Computed values

| compound | symmetry | case | functional | 100 × F_cubic/F_harmonic at classical thermal displacements | percent 4-phonon contribution to τ⁻¹ of heat-carrying phonons | 100 × κ_C/(κ_P + κ_C) |
|---|---|---|---|---|---|---|
| LaY3S6 | P21/m | at 300 K | r2SCAN | 17 | 4 | 7 |
| Mn2SnS6 | C2/m, monoclinic | at 300 kelvin | r²SCAN+rVV10 | 17 | 4 | 1 |
| B20 FeGe | P213, cubic | at 600 kelvin | r2SCAN | 27 | 10 | 10 |
| Ca2ZnSb2 | Ibam, orthorhombic | at 300 kelvin | r²SCAN+rVV10 | 21 | 7 | 6 |